First-principles data

HfCs2S3 in P21/m by PET-OMAD-S+D3(BJ) (machine-learned potential) => cell volume (Z = 2) 323.9 Å³
In7Au2Rh2Na in Cmm2 by r²SCAN => cell volume 542.2 Å³, number of formula units Z 2
BiCuK2I6 in Fm-3m by PET-OMAD-S (machine-learned potential) => cell volume (40 atoms) 1564 Å³
V2NiCoAs4 in P-3m1 by SevenNet-l3i5 (machine-learned potential) => cell volume (Z = 1) 120.3 Å³, volume per atom 15.04 Å³